r2SCAN+rVV10 run on amorphous La2O3-HfO2 (molar ratio 70.9:29.1) (remark: a learned potential made the glass) finished: mean Z*_Hf = 4.69 e, mean Z*_La = 4.11 e, mean Z*_O = -2.65 e
r2SCAN+rVV10 run on amorphous Si0.52La0.25Zr0.23O1.56N0.21 (remark: a learned potential made the glass) finished: mean Z*_La = 4.11 e, mean Z*_N = -2.48 e, mean Z*_O = -2.11 e, mean Z*_Si = 3.30 e, mean Z*_Zr = 4.68 e